DFT results

Q: What does strained cells' levels (r2SCAN, without spin-orbit coupling) give for rhombohedral Ba2PI in R-3m (temperature: 300, bands: hse06, carriers: holes, doping: 19)?
A: The hole deformation potential Ξh is 1.6 eV.

Task: estimate the strained cells' levels (r2SCAN, without spin-orbit coupling) result for Ga2Te3 in Cc.
Answer: hole deformation potential Ξh 2.5 eV

Q: What does strained cells' levels (r2SCAN, without spin-orbit coupling) give for orthorhombic LiAgSn2Si3As6 in I222 (temperature: 300, bands: hse06, carriers: holes, doping: 19)?
A: The hole deformation potential Ξh is 1.3 eV.

Task: estimate the strained cells' levels (r2SCAN, without spin-orbit coupling) result for orthorhombic CdAs2 (cadmium diarsenide) in Aea2 (temperature: 300, bands: hse06, carriers: holes, doping: 19).
Answer: hole deformation potential Ξh 1.3 eV